Simulation summary

We ran r2SCAN meta-GGA on CoCuPd6 [#225] and found that its log moment slope with log volume is 0.61 and its hydrostatic bulk modulus is 175 GPa.
When Cu4Gd3Ge4 [#71] is calculated with r2SCAN meta-GGA, the log moment slope with log volume is 0.03 and the hydrostatic bulk modulus is 103 GPa.
We ran r2SCAN meta-GGA on FeGa8Ho2 [#123] (remark: 4f moments left out) and found that its log moment slope with log volume is 1.70 and its hydrostatic bulk modulus is 81.1 GPa.
We ran r2SCAN meta-GGA on MoCr2Si [Ama2] and found that its log moment slope with log volume is 4.29 and its hydrostatic bulk modulus is 202 GPa.
When Al3MnSr [#221] is calculated with r2SCAN meta-GGA, the log moment slope with log volume is 2.64 and the hydrostatic bulk modulus is 54.4 GPa.
When Sc3MnCu2 [P4/mmm] is calculated with r2SCAN meta-GGA, the log moment slope with log volume is 0.68 and the hydrostatic bulk modulus is 79.9 GPa.
When Co3Rh2 [#139] is calculated with r2SCAN meta-GGA, the log moment slope with log volume is 0.54 and the hydrostatic bulk modulus is 221 GPa.
As measured, FeSi2 (Cmce) has a bulk modulus of 243.5 GPa. We ran r2SCAN meta-GGA on FeSi2 [#12] and found that its log moment slope with log volume is 13.4 and its hydrostatic bulk modulus is 175 GPa.
We ran r2SCAN meta-GGA on Al3Hf2Ir [#194] and found that its log moment slope with log volume is 1.49 and its hydrostatic bulk modulus is 162 GPa.
We ran r2SCAN meta-GGA on Sc6Co2Pd [Immm] and found that its log moment slope with log volume is 6.67 and its hydrostatic bulk modulus is 81.7 GPa.
We ran r2SCAN meta-GGA on Co3Y2 [#64] and found that its log moment slope with log volume is 0.95 and its hydrostatic bulk modulus is 89.9 GPa.
We ran r2SCAN meta-GGA on inverse Heusler Fe2NiSi and found that its log moment slope with log volume is 0.57 and its hydrostatic bulk modulus is 210 GPa.
When Ni3S4Si [#5] is calculated with r2SCAN meta-GGA, the log moment slope with log volume is 1.16 and the hydrostatic bulk modulus is 85.6 GPa.
When B4BaO12V3 [#1] is calculated with r2SCAN+U, the log moment slope with log volume is 0.13 and the hydrostatic bulk modulus is 142 GPa.
When Mn5RuV4 [#123] is calculated with r2SCAN meta-GGA, the log moment slope with log volume is 1.64 and the hydrostatic bulk modulus is 109 GPa.
We ran r2SCAN+U on Ag2NiO4P [#31] and found that its log moment slope with log volume is 0.09 and its hydrostatic bulk modulus is 63.2 GPa.
When BaCuIr2 [#160] is calculated with r2SCAN meta-GGA, the log moment slope with log volume is 1.67 and the hydrostatic bulk modulus is 87.2 GPa.
When Sc4Mg3Bi [C2/m] is calculated with r2SCAN meta-GGA, the log moment slope with log volume is 0.82 and the hydrostatic bulk modulus is 53.6 GPa.
When FeIr6Ru [#123] is calculated with r2SCAN meta-GGA, the log moment slope with log volume is 0.71 and the hydrostatic bulk modulus is 334 GPa.
We ran r2SCAN meta-GGA on Au4La3Y3 [#38] and found that its log moment slope with log volume is 3.08 and its hydrostatic bulk modulus is 65.6 GPa.
We ran r2SCAN meta-GGA on BiO6Sr3 [#148] and found that its log moment slope with log volume is 0.12 and its hydrostatic bulk modulus is 84.2 GPa.
We ran r2SCAN meta-GGA on PdRhV2 [#123] and found that its log moment slope with log volume is 5.26 and its hydrostatic bulk modulus is 192 GPa.
When La3ScSi2 [#71] is calculated with r2SCAN meta-GGA, the log moment slope with log volume is 2.29 and the hydrostatic bulk modulus is 53.5 GPa.
We ran r2SCAN+U+rVV10 on ClFeO4W [#129] and found that its log moment slope with log volume is 0.28 and its hydrostatic bulk modulus is 29.7 GPa.